Calculated properties

NaTlS2 (space group R-3m); r²SCAN; isochoric heat capacity (50 K) 34.0 J/(mol K); isochoric heat capacity (100 K) 67.2 J/(mol K); isochoric heat capacity (200 K) 89.2 J/(mol K); isochoric heat capacity (298 K) 94.8 J/(mol K); isochoric heat capacity (600 K) 98.4 J/(mol K); isochoric heat capacity (1000 K) 99.2 J/(mol K)
IrPd2Pt3 (space group C2/m); r²SCAN; energy above hull 51 meV/atom; cohesive energy 5.37 eV/atom; states at Fermi level 1.57 per eV per atom; unenhanced Sommerfeld coefficient 22.14 mJ/(mol K²); density 18.36 g/cm³; formation energy with spin-orbit coupling 0.012 eV/atom
CdI6Mg2 (space group #136), temperature: 300; PET-OMAD, anharmonic (SCPH), at 300 K, on a structure that the potential relaxed and DFT didn't; volume at 300 K by SCPH in a learned potential 35.76 Å³ per atom; vibrational entropy at 300 K by SCPH in a learned potential 450.9 J/(mol K)
Mo4TaW (space group #65), -3% biaxial strain parallel to (010); PBEsol+DMFT; electronic heat capacity coefficient γ 7.338 mJ/(mol K²)